## YS (yttrium monosulfide) [Fm-3m]
a learned potential, quasi-harmonic to first order, at constant pressure, without any electrons' part, on a structure that the potential relaxed and DFT didn't results
heat capacity at constant pressure at 300 K by a learned potential: 46.2 J/(mol K)